DFT results

ThRa$_2$O$_4$ in Pbam
functional: HSE06
theoretical smallest direct band-gap energy E$_g$,dir: 4.30 eV
theoretical fundamental gap including spin–orbit effects: 3.93 eV
theoretical direct gap E$_g$,dir with spin-orbit coupling included: 4.05 eV

Ga$_2$Co$_2$Se$_5$ in P-3m1, in the unit cell of Mn$_2$Ga$_2$Se$_5$
functional: r2SCAN+rVV10
magnetic moment: 0.2 Bohr magnetons per atom

beta-KBH$_4$, substitutional silicon on the boron site, equilibrated with the crystal's decomposition phases
functional: r2SCAN with HSE06 band edges
E$_{form}$ (E$_F$ at midgap): 1.55 eV

I-42d AgInTe2(001) on F-43m AgI(100), fit 2
functional: HSE06
remark: not checked against measurements
barrier height for holes going from the film to the substrate: 0.37 eV
barrier height for electrons going from the substrate to the film: -1.10 eV